First-principles data

W2Fe3Al2 (R3m, rhombohedral) by DFT-r2SCAN => total magnetic moment per atom 0.00 μB per atom